Simulation summary

| Formula | Space group | System | Functional | Λ_median of heat-carrying phonons [nm] | Median heat-carrier speed [km s⁻¹] | Median phonon lifetime (heat-carrying modes) [ps] |
|---|---|---|---|---|---|---|
| As1 Ce1 Mn1 O1 | P4/nmm, #129 | calculated at 600 K | DFT (r2SCAN) | 15 | 2.3 | 6.8 |
| orthorhombic YTiO3 | - | calculated at 300 K | r2SCAN+U | 31 | 3.5 | 8.1 |